DFT results

Q: What does r2SCAN give for Y5PtAu4Ga30 in P4/m, #83?
A: The calculated band gap Eg is 0.00 eV.

Q: What does PBEsol give for TiRu3Al2 in Cmmm, #65?
A: The bulk modulus B is 225 GPa.

Task: estimate the Stillinger-Weber (force field) result for Cd3Zn2S4Se in R3m (-0.5% uniaxial strain along [11-20]).
Answer: atomic volume 23.1 Å^3/atom

Task: estimate the r2SCAN result for TiRhPtAl in I-4m2, #119.
Answer: R(450 nm) 51 %, R(550 nm) 53 %, R(633 nm) 52 % and R(650 nm) 51 %

Q: What does HSE06 give for conduction-band electrons in CsPrS2 in R-3m, #166?
A: The thermopower at 600 K for a doping level of 1e+18 cm⁻³ is -610 μV K⁻¹, the thermopower at 600 K for a doping level of 1e+19 cm⁻³ is -412 μV K⁻¹, the thermopower at 600 K for a doping level of 1e+20 cm⁻³ is -221 μV K⁻¹ and the thermopower at 600 K for a doping level of 1e+21 cm⁻³ is -73 μV K⁻¹.

Task: estimate the r2SCAN with HSE06 band edges result for Cl on O's site in β-La2WO6 in P212121 (site 4a at 0.03 0.94 0.07, in the growth that favours it most) (remark: further charges may be stable).
Answer: defect formation energy at the valence band maximum (q = +1) -1.66 eV

Task: estimate the r2SCAN+rVV10 with independent particles and HSE06's gap result for Cs2ReCl6 in Fm-3m, #225 (gap: HSE06, wavelength: 589, thickness: 500).
Answer: α at λ = 589 nm 0.00 per μm, theoretical maximum solar cell efficiency for a film 500 nm thick 1.2 %, ε∞ (IPA) 3.38 and Abbe value 22.5

Q: What does r2SCAN give for CrNi2Pt in P4/mmm?
A: The unscreened plasma frequency is 4.93 eV, the rms band velocity at the Fermi level is 3.76 ×10⁵ m/s, the ρ0λ product is 8.59 ×10⁻¹⁶ Ω m², the ħω_p,min is 4.85 eV, the largest intraband plasma frequency is 5.08 eV and the best-axis ρλ is 7.77 ×10⁻¹⁶ Ω m².

Q: What does r2SCAN+rVV10 give for Rb2UTaS6 in R-3m, #166?
A: The E_hull is 44 meV per atom, the crystal binding energy relative to isolated atoms is 4.89 eV atom⁻¹, the D_calc is 4.86 g/cm^3 and the formation energy with SOC is -1.450 eV atom⁻¹.

Q: What does PBEsol give for a Nb-on-Hf substitution (site 1 of 3) in HfTaC2 in P3m1, #156 (1 in 9)?
A: The density of electronic states g(E) within roughly 0.4 eV on either side of the Fermi level is 0.263 states/eV per atom.

Q: What does r2SCAN give for KAu2PSe4 in I222, #23 (at 6 GPa)?
A: The minimum optical phonon frequency ω_min at the Γ point (imaginary modes negative) is -33.02 cm⁻¹.

Q: What does r2SCAN + spin-orbit coupling give for electrons in ZnSb2F12 in P-1?
A: The thermopower at 300 K for a doping level of 1e+18 cm⁻³ is -443 μV K⁻¹, the thermopower at 300 K for a doping level of 1e+19 cm⁻³ is -250 μV K⁻¹, the thermopower at 300 K for a doping level of 1e+20 cm⁻³ is -90 μV K⁻¹ and the thermopower at 300 K for a doping level of 1e+21 cm⁻³ is -19 μV K⁻¹.

Q: What does r2SCAN+rVV10 give for InAsS3 in Pnma, #62 (at 300 K)?
A: The heat-carrier mean free path (median) is 14 nm, the median group velocity of heat-carrying phonons is 1.9 km s⁻¹ and the median lifetime of heat-carrying phonons is 7.3 ps.

Task: estimate the r2SCAN+U and HSE06 result for BaCoRhO6 in P1, #1.
Answer: static relative permittivity 18.6

Q: What does r2SCAN give for ScZrGa6 in P4/mmm, #123?
A: The Ga 4p orbital occupancy per atom is 2.0 and the EF-referenced center of mass of the occupied Ga 4p partial DOS is -4.08 eV.

Task: estimate the HSE06 + spin-orbit coupling result for electrons in LiYGa4 in P-6m2.
Answer: thermopower at 600 K for a doping level of 1e+18 cm⁻³ -25 μV K⁻¹, thermopower at 600 K for a doping level of 1e+19 cm⁻³ -26 μV K⁻¹, thermopower at 600 K for a doping level of 1e+20 cm⁻³ -29 μV K⁻¹ and thermopower at 600 K for a doping level of 1e+21 cm⁻³ -48 μV K⁻¹

Task: estimate the WC result for CuBiS2 in R-3m.
Answer: formation energy -0.20 eV atom⁻¹
As measured, CuBiS2 (Pnma) has a formation enthalpy of -138.2 kJ/mol (298 K, EMF).

Task: estimate the r2SCAN result for pyrochlore Lu2Ti2O7 in Fd-3m.
Answer: Lu 5d orbital occupancy per atom 1.1, barycentre of the filled part of the Lu 5d band referenced to the valence band edge Ev -3.20 eV, Lu 4f orbital occupancy per atom 14, barycentre of the filled part of the Lu 4f band referenced to the valence band edge Ev -2.30 eV, Ti 3d orbital occupancy per atom 1.9 and barycentre of the filled part of the Ti 3d band referenced to the valence band edge Ev -3.40 eV

Q: What does r2SCAN give for Fe5Ni2 in I4/mmm, #139 (remark: elastically unstable)?
A: The elastic stiffness C11 is 194 GPa, the elastic stiffness C12 is 205 GPa, the elastic stiffness C13 is 166 GPa, the elastic stiffness C33 is 212 GPa, the elastic stiffness C44 is 115 GPa and the elastic stiffness C66 is 111 GPa.

Task: estimate the HSE06 + spin-orbit coupling result for hole transport in CdSnAsP in I212121, #24.
Answer: thermopower at 300 K for a doping level of 1e+18 cm⁻³ 425 μV K⁻¹, thermopower at 300 K for a doping level of 1e+19 cm⁻³ 247 μV K⁻¹, thermopower at 300 K for a doping level of 1e+20 cm⁻³ 112 μV K⁻¹ and thermopower at 300 K for a doping level of 1e+21 cm⁻³ 43 μV K⁻¹

Task: estimate the r2SCAN+rVV10 result for PbInAlCl6 in P312, #149.
Answer: E_hull 95 meV per atom, crystal binding energy relative to isolated atoms 3.40 eV atom⁻¹, D_calc 3.53 g/cm^3 and formation energy with SOC -1.429 eV atom⁻¹

Task: estimate the r2SCAN+rVV10 result for SrIn4Se7 in Pmn21, #31.
Answer: electron effective mass mn* (density of states) 0.20 mₑ, CB effective density of states at 300 K 2.2e+18 cm^-3, E_CB2 − E_CB1 0.45 eV, effective hole mass 1.3 mₑ, density of states effective mass of holes 2.2 mₑ and valence band effective density of states Nv at 300 K 8.1e+19 cm^-3

Task: estimate the r2SCAN result for CuAgZnGa in P4mm, #99.
Answer: R(450 nm) 78 %, R(550 nm) 78 %, R(633 nm) 76 % and R(650 nm) 76 %

Task: estimate the r2SCAN with HSE06 band edges result for a Cl-on-O substitution in SrTe3O8 in P42/m, #84 (site 8k at 0.19 0.59 0.19, in the growth that favours it most).
Answer: defect formation energy at the valence band maximum (q = +1) 0.02 eV, defect formation energy at the valence band maximum (q = 0) 2.85 eV and defect formation energy at the valence band maximum (q = -1) 5.17 eV

Task: estimate the r2SCAN result for Y6NiS4 in Cmcm, #63.
Answer: formation energy -1.73 eV atom⁻¹

Task: estimate the the study of a defect in DD-RSH-CAM (with r2SCAN's lattice and size correction) result for the H interstitial in HgBe4Te5 in I-4, #82.
Answer: DD-RSH-CAM donor ionization energy 1.75 eV, defect acceptor ionization energy EA − EV from DD-RSH-CAM 1.01 eV, deepest defect level from the nearest band edge (DD-RSH-CAM) 1.01 eV and E_f(H_i⁺) at the VBM (DD-RSH-CAM, relative to H2 gas) 1.12 eV

Task: estimate the r2SCAN result for ordered Nb3In0.5Ga0.5 in Pm-3, #200 (+1.2% uniaxial strain along [111]) (remark: doubtful: the cells may differ in a second way, such as a distortion that only some of them made, so their differences needn't come from the stated change).
Answer: distance from niobium to the closest atom in its first coordination shell 2.548 Å and maximum distance from Nb to its first-shell neighbors 3.273 Å

Q: What does r2SCAN and r2SCAN+rVV10 give for ordered SnSe0.5S0.5 in Pmn21, #31?
A: The static relative permittivity is 29.2.

Q: What does r2SCAN+SOC give for a (110)-oriented In5S7 surface in C2/m, #12 (10.8 Å film)?
A: The density of electronic states g(E) within roughly 0.2 eV on either side of the Fermi level is 0.246 states/eV per atom.

Q: What does r2SCAN give for a N–vacancy defect pair (N_O–V_Zn) in InGaZnO4 in P2/m, #10 (an ordered alloy) (remark: the host may rearrange around N_O–v_Zn(+5); N_O–v_Zn(+5) may not be converged; N_O–v_Zn(+3) can rearrange into a lower defect; the host may rearrange around N_O–v_Zn(+3); N_O–v_Zn can rearrange into a lower defect)?
A: The (+5/+3) defect level above the top of the valence band is -0.54 eV.

Task: estimate the r2SCAN result for ordered Sr1.5Ca1.5Au2 in Amm2, #38.
Answer: CIELAB lightness L* 86, CIELAB a* 0.00, b* value 6 and C*ab 6

Q: What does EAM (force field) give for Ti2Ni3 in C2/m, #12 (on the lattice of Ti2Au3)?
A: The minimum optical phonon frequency ω_min at the Γ point (imaginary modes negative) is 62.83 cm⁻¹.